Calculated properties

Compound & Symmetry & Method & Result \\
\hline
Rb$_{3}$Np$_{2}$S$_{7}$ & Cmmm & r2SCAN+rVV10 & S 3p-band center vs. E$_{F}$ (occupied states) -2.17 eV \\
TlCu$_{2}$OsCl$_{8}$ & P-1 & r2SCAN+U+rVV10 & Os 5d-band center vs. E$_{F}$ (occupied states) -3.87 eV; chlorine 3p occupation number per atom 5.4; Cl 3p-band center vs. E$_{F}$ (occupied states) -3.57 eV \\
HfCo$_{2}$SiC & Cmcm & DFT (r2SCAN) & C 2p-band center vs. E$_{F}$ (occupied states) -4.82 eV \\
PaHSeI & R3m & r2SCAN+rVV10 & Se 4p-band center vs. E$_{F}$ (occupied states) -3.19 eV; iodine 5p occupation number per atom 5.0; I 5p-band center vs. E$_{F}$ (occupied states) -4.22 eV \\